CoPS in Pbca; r²SCAN; field gradient Vzz (S): 7.88 ×10²¹ V/m²; field gradient's asymmetry (S): 0.20; quadrupole coupling size (S): 13.2 MHz; highest NQR line (S): 6.65 MHz
Fe3Se4 in C2/m, -3% uniaxial strain along [100]; GGA-PBEsol; longest distance from Fe to its first shell of neighbours: 3.113 Å; mean transverse strain: 0.516 %
In3AsS3 in Cm; r2SCAN+rVV10 (remark: doubtful); hole mass (harmonic mean over directions): 0.690 m_e
Ni2Si(101) grown on BaI2(001); r2SCAN+rVV10 (remark: this method failed a lab check: work of separation); work of separation: 0.832 J/m²
HgAs2 in I4122; r²SCAN; density: 7.47 g/cm³; cohesive energy: 2.03 eV/atom; states at Fermi level: 0.11 per eV per atom
ZnFe4 in Fmmm, (001)-oriented surface; r²SCAN; surface energy: 1.74 J/m2
Zn2Si2AsP3 in C2, oxygen-for-phosphorus substitution (OP), on the 4c site with fractional coordinates (0.25, 0.76, 0.27); HSE; transition level above valence band (+1/-1): 1.49 eV; transition level below conduction band (+1/-1): 0.40 eV
Co2MnGe(110) grown on body-centered cubic W(110); r2SCAN+rVV10; work of separation: 5.04 J/m²; shortest distance across: 2.52 Å; contact potential: -0.308 eV
AuGeAs in C2; HSE06 with spin–orbit coupling; undoped Seebeck coefficient (300 K): -146 μV/K; undoped Seebeck coefficient (600 K): -17 μV/K; undoped Seebeck coefficient (900 K): 19 μV/K
Hf6O in R-3; r²SCAN; mean phonon frequency (Hf): 121 cm-1; mean phonon frequency (O): 403 cm-1
LaCuW2O8 in P-1, holes; HSE06 with spin–orbit coupling; Seebeck coefficient at 600 K (doping 1e+18 per cm³): 742 μV/K; Seebeck coefficient at 600 K (doping 1e+19 per cm³): 544 μV/K; Seebeck coefficient at 600 K (doping 1e+20 per cm³): 346 μV/K; Seebeck coefficient at 600 K (doping 1e+21 per cm³): 151 μV/K
NpSc2Na3Se6 in C2/m; HSE; calculated least direct gap: 1.81 eV
RuRhP in Pnma; r²SCAN; field gradient Vzz (P): -3.27 ×10²¹ V/m²; field gradient's asymmetry (P): 0.56
AgMn4Ti5 in P4/mmm; r²SCAN; formation energy: -0.10 eV/atom
GaAl2As3 in Cc, Cr on Ga's site, in the growth that favours it most; r2SCAN with HSE06 band edges; formation energy with Fermi level in mid gap: 1.47 eV
Hg2ZnCdS4 in Cm, 1 + 1 superlattice; PET-MAD-S 1.6 (machine-learned potential); elastic Debye temperature: 197.2 K
CdHg2Te3 in Cc, cadmium self-interstitial (Cd_i); the study of a defect (r2SCAN+rVV10, against HSE06's band edges); defect's formation energy in mid-gap, under the growth that favours it: 0.80 eV; interstitial's formation energy in mid-gap, from its element: 0.09 eV
NbO2 in C2/m; r²SCAN; states at the Fermi level: 0.14 per eV per atom
MoW2VSi8 in Cmmm; HSE; volume: 13.1 Å³/atom
In2LaCsBr6 in R3; WC; formation energy: -1.63 eV/atom
CuPtMgSc in F-43m; r²SCAN; states at the Fermi level per eV per atom of its element (Sc 3d): 0.94; states at the Fermi level per eV per atom of its element (Pt 5d): 0.19; states at the Fermi level per eV per atom of its element (Cu 3d): 0.095
Mo3O8 in P2/c; r2SCAN+U; largest atomic moment: 1.59 μB; magnetisation: 0.00 T; lead of parallel spins over the best other order: -23 meV per magnetic atom
MgB2C2 in Pnnm, [010]–[001] shear strain: +3.6%; r²SCAN; static dielectric constant: 12.1
CuIrCo2Zr8 in C222; r²SCAN; density: 7.97 g/cm³
Ag3SbSe2S2 in C2, tungsten-for-antimony substitution (WSb), at the allowed chemical potentials that minimize its formation energy; r2SCAN+rVV10 with HSE06 band edges (remark: further charges may be stable); formation energy with Fermi level at valence band top (charge +1): 0.57 eV; formation energy with Fermi level at valence band top (charge 0): 1.63 eV
C20H32Cl9In3P4 in P1; r2SCAN+rVV10; mean Bader basin volume (In): 15.6 Å³; mean Bader basin volume (C): 12.4 Å³; mean Bader basin volume (P): 12.0 Å³; mean Bader basin volume (H): 6.6 Å³; mean Bader basin volume (Cl): 34.3 Å³
AgGaS2(103)/AgAlSe2(103) interface; r2SCAN+rVV10 with HSE06 band edges (remark: not checked against measurements); valence offset (film less substrate): -0.12 eV; conduction offset (film less substrate): -0.17 eV
Hf4CaSr3O12 in Pm, nitrogen-for-oxygen substitution (NO), on the 2c site with fractional coordinates (0.71, 0.29, 0.69); r2SCAN with HSE06 band edges (remark: further charges may be stable); zero phonon line (electron capture at charge 0): 3.59 eV; relaxation energy (electron capture at charge 0): 1.23 eV; mean phonon energy (electron capture at charge 0): 52 meV; lower bound on the Huang Rhys factor (electron capture at charge 0): 23.8; emission peak if radiative (electron capture at charge 0): 2.36 eV
TiZrO4 in P2/c, zirconium vacancy defect (VZr), at the allowed chemical potentials that minimize its formation energy; r2SCAN with HSE06 band edges; formation energy with Fermi level at valence band top (charge +3): 3.69 eV; formation energy with Fermi level at valence band top (charge +2): 4.75 eV; formation energy with Fermi level at valence band top (charge +1): 5.81 eV; formation energy with Fermi level at valence band top (charge 0): 6.86 eV; formation energy with Fermi level at valence band top (charge -1): 8.35 eV; formation energy with Fermi level at valence band top (charge -3): 11.89 eV
Mn2EuAs2 in P-3m1; r²SCAN; elastic constant (C11): 112 GPa; elastic constant (C12): 34.2 GPa; elastic constant (C13): 28.2 GPa; elastic constant (C33): 105 GPa; elastic constant (C44): 45.6 GPa; elastic constant (C14): 9.8 GPa
scheelite-type ThGeO4, (001)-oriented surface, terminated by 2 O over ThGe, from the bulk band edges; HSE; surface ionization energy: 8.14 eV
Be4TeO7 in F-43m; r²SCAN; highest phonon frequency: 1022 cm-1; highest longitudinal phonon frequency at gamma: 1022 cm-1; mean phonon frequency: 563 cm-1; Debye temperature of the mean phonon frequency: 1079 K; widest phonon gap: 31 cm-1; zero point energy: 104.6 meV/atom